Calculated properties

We ran r2SCAN meta-GGA on SmAgB4O8 [P21212] (remark: 4f moments left out) and found that its net magnetic moment per formula unit is 0.00 μB. When Co5Pd3 [R3m] is calculated with DFT (PBEsol) (remark: another spin order may be lower), the net magnetic moment per formula unit is 9.60 μB. We ran r2SCAN+rVV10 on Hf₃S₅ [P1̄] and found that its net magnetic moment per formula unit is 0.00 μB. We ran r2SCAN meta-GGA on NaCo₂GaSe₄ [I4̄2m] and found that its net magnetic moment per formula unit is 0.00 μB. When Ba₂CoN₂ [C2/m] is calculated with r2SCAN meta-GGA, the net magnetic moment per formula unit is 0.00 μB. When Heusler MnNi2Ge [Fm-3m] is calculated with r2SCAN meta-GGA, the net magnetic moment per formula unit is 4.25 μB. When K₃Fe₅O₁₀ [Cm] is calculated with r2SCAN meta-GGA, the net magnetic moment per formula unit is 3.00 μB. When Ni₅Cu₇ [Cmmm] is calculated with r2SCAN meta-GGA (remark: the magnetic order is undecided), the net magnetic moment per formula unit is 2.31 μB. We ran r2SCAN meta-GGA on Li5PtO4 [P-1] and found that its net magnetic moment per formula unit is 0.00 μB. When PbPdO₄ [P2/c] is calculated with r2SCAN+rVV10, the net magnetic moment per formula unit is 0.00 μB. When Nb₄C₅ [P4/mmm] is calculated with r2SCAN meta-GGA, the net magnetic moment per formula unit is 0.00 μB. We ran r2SCAN+rVV10 on KGdTe₄ [P4/nbm] and found that its net magnetic moment per formula unit is 0.00 μB. When NaIr₂Si₂ [P4/mbm] is calculated with r2SCAN meta-GGA, the net magnetic moment per formula unit is 0.00 μB. When CaMn₂Bi₂ [P3̄m1] is calculated with r2SCAN meta-GGA, the net magnetic moment per formula unit is 0.00 μB. We ran r2SCAN+rVV10 on CrSbCl [P3m1] (remark: not the ground state) and found that its net magnetic moment per formula unit is 3.75 μB. When Ti₃Ag₃Au [Cmcm] is calculated with DFT (PBEsol), the net magnetic moment per formula unit is 0.35 μB. We ran optB86b-vdW on CsBr3F [P4/mmm] and found that its net magnetic moment per formula unit is 0.00 μB. When MnCo₄Ga₃ [R3̄m] is calculated with DFT-LDA (remark: other calculations of this phase find no net moment), the net magnetic moment per formula unit is 4.43 μB. We ran r2SCAN+rVV10 on ZrCoGa5 [P4/mmm] and found that its net magnetic moment per formula unit is 0.00 μB. When Cr₂Mn₃H₅ [P4/m] is calculated with r2SCAN meta-GGA, the net magnetic moment per formula unit is 0.00 μB. We ran rVV10 on VPtS2Se2 [P3m1] (remark: another spin order may be lower) and found that its net magnetic moment per formula unit is 1.09 μB. We ran r2SCAN+SOC on Fe2NiPb [P4/mmm] (remark: another spin order may be lower) and found that its net magnetic moment per formula unit is 5.82 μB. When VTaO₄ [I4̄m2] is calculated with DFT (PBE) (remark: other calculations of this phase find no net moment), the net magnetic moment per formula unit is 1.95 μB. We ran r2SCAN+rVV10 on Tl₂Au₂HfSe₄ [P4₂/nnm] and found that its net magnetic moment per formula unit is 0.00 μB. We ran RPBE on Fe₂Ge₃ [P4̄c2] and found that its net magnetic moment per formula unit is 0.00 μB. When MnAu₄Mg₃ [I4/mmm] is calculated with vdW-DF-C09 (remark: another spin order may be lower), the net magnetic moment per formula unit is 3.96 μB. When Ti₂Cl [R3̄m] is calculated with r2SCAN+rVV10 (remark: the magnetic order is undecided), the net magnetic moment per formula unit is 0.23 μB. When antiperovskite Mn₃ZnN [Pm3̄m] is calculated with r2SCAN+SOC (remark: other calculations of this phase find no net moment), the net magnetic moment per formula unit is 10.31 μB. We ran r2SCAN+rVV10 on LuScTeO₆ [P312] and found that its net magnetic moment per formula unit is 0.00 μB. We ran r2SCAN+rVV10 on Sc2Mn2RuSn [C2/m] (remark: another spin order may be lower) and found that its net magnetic moment per formula unit is 7.06 μB. We ran r2SCAN meta-GGA on Pd₂BeAl [P4/mmm] and found that its net magnetic moment per formula unit is 0.00 μB. We ran r2SCAN+U on post-perovskite ferric oxide [Cmcm] and found that its net magnetic moment per formula unit is 0.00 μB.